{"compound": "La2NiO2", "space_group": "I4/mmm", "method": "LDA", "unit cell volume (Z = 2) [Å³]": 187.3}
{"compound": "LuRhAu2", "space_group": "P4/mmm", "method": "HISS", "cell volume (Z = 1) [Å³]": 69.87}
{"compound": "Li2Be4Al2B3", "space_group": "I4/mmm", "method": "PBEsol", "volume of the unit cell [Å³]": 220.0, "number of formula units Z": 2}
{"compound": "Zn4SSe2Te", "space_group": "Pmm2, #25", "method": "r²SCAN", "volume of the conventional unit cell (8 atoms) [Å³]": 186.2}
{"compound": "RuW2Nb2Ta", "space_group": "Cmmm, #65", "method": "r2SCAN+SOC", "volume of the conventional unit cell (Z = 2) [Å³]": 197.2, "volume per atom [Å³]": 16.44}
{"compound": "Cs2Au2Hg", "space_group": "P-4m2", "method": "PBE", "conventional cell volume (Z = 1) [Å³]": 215.8, "volume per atom [Å³]": 43.15}
{"compound": "LaGaSe2", "space_group": "Pmn21", "method": "HSE06", "conventional cell volume (8 atoms) [Å³]": 199.1, "volume per atom [Å³]": 24.89}
{"compound": "MnGd2C4", "space_group": "I222, #23", "method": "r²SCAN", "unit-cell volume (28 atoms) [Å³]": 381.9}
{"compound": "IrLa4SeS2", "space_group": "P2/m, #10", "method": "r²SCAN", "volume of the unit cell (Z = 1) [Å³]": 216.2}
{"compound": "Sn3Au3NiIn2", "space_group": "P3m1, #156", "method": "r2SCAN+rVV10", "conventional cell volume (9 atoms) [Å³]": 200.4, "volume per atom [Å³]": 22.27}
{"compound": "NdNOF4", "space_group": "P21/m, #11", "method": "r2SCAN+rVV10", "cell volume (Z = 2) [Å³]": 185.8}
{"compound": "cubic SrSnO3", "space_group": "Pm-3m", "method": "PBEsol", "unit cell volume (5 atoms) [Å³]": 67.12, "volume per atom [Å³]": 13.42}
{"compound": "HfMg2O4", "space_group": "C2/m, #12", "method": "MS-B86bl", "conventional cell volume [Å³]": 181.4, "number of atoms in the cell": 14}
{"compound": "PtTiSe3Te", "space_group": "P3m1, #156", "method": "vdW-DF2", "cell volume [Å³]": 158.6, "number of atoms in the cell": 6}
{"compound": "CdLi2SiS3Te", "space_group": "Cm, #8", "method": "PET-MAD-S 1.6 (machine-learned potential)", "cell volume V [Å³]": 362.6, "number of atoms in the cell": 16}
{"compound": "Cr5Mg2C3", "space_group": "P21/m, #11", "method": "r²SCAN", "volume of the unit cell [Å³]": 944.0, "number of atoms in the cell": 80, "volume per atom [Å³]": 11.80}
{"compound": "SnPdTi6", "space_group": "Pm-3, #200", "method": "r²SCAN", "cell volume (8 atoms) [Å³]": 135.1}
{"compound": "InSc", "space_group": "P4/mmm, #123", "method": "r²SCAN", "volume of the unit cell [Å³]": 44.54, "number of formula units Z": 1}
{"compound": "PdNiHf", "space_group": "Amm2, #38", "method": "r²SCAN", "cell volume [Å³]": 183.7, "number of atoms in the cell": 12, "volume per atom [Å³]": 15.31}
{"compound": "In2Al2PBi3", "space_group": "R3m, #160", "method": "r2SCAN+D3(BJ)", "conventional cell volume (hexagonal axes, Z = 3) [Å³]": 754.6}
{"compound": "Ruddlesden-Popper strontium orthotitanate", "space_group": "I4/mmm, #139", "method": "PBEsol", "conventional cell volume (Z = 2) [Å³]": 188.1}
{"compound": "TiCaCl6", "space_group": "R-3, #148", "method": "LDA", "unit-cell volume (hexagonal axes) [Å³]": 547.3, "number of formula units Z": 3}
{"compound": "Al4GaP2As3", "space_group": "I-4m2, #119", "method": "GFN1-xTB (tight binding)", "volume of the conventional unit cell [Å³]": 435.2, "number of formula units Z": 2}
{"compound": "Cs2Ge2O3", "space_group": "R-3m, #166", "method": "r2SCAN+rVV10", "unit cell volume (hexagonal axes) [Å³]": 482.2, "number of atoms in the cell": 21}
{"compound": "full-Heusler TiRh2Mn", "method": "PET-OMat-S (machine-learned potential)", "unit-cell volume [Å³]": 231.7, "number of formula units Z": 4}
{"compound": "Bi3As5Te6", "space_group": "Pm, #6", "method": "MACE-MPA-0+D3(BJ) (machine-learned potential)", "unit cell volume [Å³]": 398.7, "number of formula units Z": 1}
{"compound": "tin tetrafluoride (SnF4)", "space_group": "I4/mmm, #139", "method": "LAK", "conventional cell volume (Z = 2) [Å³]": 128.5}
{"compound": "C7H4F2Se", "space_group": "P21/m, #11", "method": "r2SCAN+D3(BJ)", "unit cell volume (Z = 2) [Å³]": 376.1, "volume per atom [Å³]": 13.43}
{"compound": "SnSmF7", "space_group": "P21/c, #14", "method": "r²SCAN", "cell volume [Å³]": 547.6, "number of formula units Z": 4}
{"compound": "Al5Co2Nb", "space_group": "I4/mmm, #139", "method": "PET-OMat-S (machine-learned potential)", "cell volume (Z = 2) [Å³]": 222.5, "volume per atom [Å³]": 13.90}
{"compound": "lead monoxide (PbO)", "space_group": "Pmn21, #31", "method": "LDA", "unit cell volume [Å³]": 71.37, "number of atoms in the cell": 4}
{"compound": "Mn3ClF5", "space_group": "Cmmm, #65", "method": "r2SCAN+U", "volume of the conventional unit cell (36 atoms) [Å³]": 517.3, "volume per atom [Å³]": 14.37}